Computed values

When CdGa4P4Se in R3m is calculated with MACE-MPA-0 (machine-learned potential), the volume of the conventional unit cell (hexagonal axes) is 671.7 Å³, the number of atoms in the cell is 30 and the volume per atom is 22.39 Å³.
We ran WC on intermetallic TiV5 in P2/m and found that its volume of the conventional unit cell (Z = 1) is 81.72 Å³.
We ran CHGNet 0.3.0 (machine-learned potential) on Cu in Fm-3m and found that its volume of the conventional unit cell is 47.32 Å³ and its number of atoms in the cell is 4.
We ran r2SCAN+U on alpha-copper divanadate and found that its volume of the conventional unit cell (88 atoms) is 1124 Å³.
When Ag2NiSi (silver nickel silicide) in P63/mmc is calculated with r2SCAN+rVV10, the volume of the conventional unit cell is 120.3 Å³ and the number of atoms in the cell is 8.
When Sr2ZrTiO6 (strontium zirconium titanium oxide) in Pmm2 is calculated with rigid-ion Morse (force field) (remark: doubtful), the volume of the conventional unit cell is 133.2 Å³ and the number of formula units Z is 1.
We ran DFT-LDA on ZrPt3Se5Te3 in P3m1 and found that its volume of the conventional unit cell (Z = 1) is 273.4 Å³.
We ran vdW-DF-C09 on CdGe4S5 in I4/mmm and found that its volume of the conventional unit cell (Z = 2) is 395.7 Å³ and its volume per atom is 19.79 Å³.
We ran PET-OMat-S (machine-learned potential) on CaIrCoSi2 (calcium iridium cobalt silicide) in I-4m2 and found that its volume of the conventional unit cell (10 atoms) is 160.7 Å³.
When HfVO4 (hafnium vanadium oxide) in P-421m is calculated with MACE-MPA-0 (machine-learned potential), the volume of the conventional unit cell (Z = 2) is 138.5 Å³.
We ran HSE on Sc2BiSbO6 in R3 and found that its volume of the conventional unit cell (hexagonal axes) is 442.8 Å³, its number of formula units Z is 3 and its volume per atom is 14.76 Å³.
We ran GGA-PBEsol on ZrTa3W8 in P3m1 and found that its volume of the conventional unit cell (Z = 1) is 208.0 Å³.
When β-tin Si in I41/amd is calculated with GFN1-xTB (tight binding), the volume of the conventional unit cell is 67.25 Å³ and the number of atoms in the cell is 4.
When CdS in Cmc21 is calculated with GGA-PBEsol, the volume of the conventional unit cell (8 atoms) is 198.5 Å³.
We ran GGA-PBEsol on InBN2 in P-4m2 and found that its volume of the conventional unit cell is 39.50 Å³ and its number of formula units Z is 1.
When silicon(IV) iodide in P-43m is calculated with r2SCAN+D3(BJ) (remark: doubtful), the volume of the conventional unit cell is 226.7 Å³ and the number of atoms in the cell is 5.
We ran GGA-PBEsol on Mn2NF in R-3m (remark: not the ground state) and found that its volume of the conventional unit cell (hexagonal axes, Z = 3) is 121.2 Å³.
When intermetallic Ta3Ti4 in I4/mmm is calculated with MACE-MPA-0 (machine-learned potential) (remark: doubtful: it relaxed to a cell whose proportions differ from the given one's by over 8%), the volume of the conventional unit cell (Z = 2) is 243.6 Å³ and the volume per atom is 17.40 Å³.
We ran r²SCAN on NiZrWN4 (nickel zirconium tungsten nitride) in Pnma and found that its volume of the conventional unit cell is 346.1 Å³ and its number of atoms in the cell is 28.
When intermetallic Ti4Al3 in P6/mmm is calculated with PET-MAD-S 1.6 (machine-learned potential), the volume of the conventional unit cell is 113.7 Å³ and the number of formula units Z is 1.
When Ta3TiC4 (tantalum titanium carbide) in Cmmm is calculated with SevenNet-l3i5 (machine-learned potential), the volume of the conventional unit cell is 176.1 Å³, the number of formula units Z is 2 and the volume per atom is 11.01 Å³.
When intermetallic V3In in P63/mmc is calculated with GGA-PBE, the volume of the conventional unit cell (Z = 2) is 126.0 Å³.
When CoICl in P3m1 is calculated with r2SCAN+U+rVV10, the volume of the conventional unit cell is 77.97 Å³ and the number of atoms in the cell is 3.
We ran r²SCAN on LiTi3Ga4 in P-4m2 and found that its volume of the conventional unit cell is 126.1 Å³, its number of formula units Z is 1 and its volume per atom is 15.76 Å³.